crystal; space group; functional; remark; result
hcp Y; P63/mmc; r2SCAN meta-GGA; -; "conventional cell volume 66.92 Å³; number of atoms in the cell 2; volume per atom 33.46 Å³"
orthorhombic Zr2AlSb2; Cmce, no. 64; r2SCAN+rVV10; -; unit cell volume (40 atoms) 900.4 Å³
triclinic MgHgSe2; P1, no. 1; PET-OMAD-S (machine-learned potential); -; "unit cell volume 219.2 Å³; number of atoms in the cell 8"
triclinic NbSe5; P-1, no. 2; r2SCAN+rVV10; -; unit cell volume (Z = 2) 299.6 Å³
Fe2RhPd; P4/mmm; DFT (PBE); not the ground state; unit cell volume (Z = 1) 54.41 Å³
orthorhombic Ag4V2O7; Pbca, no. 61; r2SCAN+rVV10; -; "conventional cell volume 2735 Å³; number of atoms in the cell 208"
hexagonal GeSnO4; P-6m2, no. 187; DFT (PBEsol); -; "unit cell volume 295.7 Å³; number of formula units Z 2"
hexagonal La3O5; P63/mcm, no. 193; r2SCAN meta-GGA; -; conventional cell volume (Z = 2) 238.9 Å³
monoclinic SnNb2O6; C2/c, no. 15; HSE06 hybrid DFT; -; "cell volume 467.3 Å³; number of formula units Z 4; volume per atom 12.98 Å³"
cubic Cs2NaFeF6; Fm-3m, no. 225; r2SCAN+U; -; "cell volume 663.2 Å³; number of atoms in the cell 40"
rhombohedral Cr3Mo3Ge2; R32, no. 155; PET-OMat-S (machine-learned potential); -; "cell volume (hexagonal axes) 328.1 Å³; number of formula units Z 3; volume per atom 13.67 Å³"
hexagonal HfTiAg4Al2; P-6m2, no. 187; DFT (PBEsol); -; "unit cell volume 139.1 Å³; number of atoms in the cell 8"
monoclinic InGa5TeSe5; Cm, no. 8; HSE06+D3; -; "cell volume V (24 atoms) 646.8 Å³; volume per atom 26.95 Å³"
CuMn2O6; P-31m; r2SCAN+U; -; unit cell volume (Z = 1) 85.05 Å³
FeRh3Ni3; I4mm; HSE06 hybrid DFT; doubtful: the cell isn't fully relaxed; "cell volume V 178.7 Å³; number of formula units Z 2"
monoclinic AlGeSe; C2/m, no. 12; DFT-LDA; -; "unit cell volume (12 atoms) 280.8 Å³; volume per atom 23.40 Å³"